| Formula | Symmetry | Functional | Result |
|---|---|---|---|
| Sm2SiO4Se | Pbcm, orthorhombic | r2SCAN | strongest Raman line 65 cm-1; mean electronic permittivity 4.85 |
| YIr3B2 | P6/mmm | r2SCAN | strongest Raman line 537 cm-1 |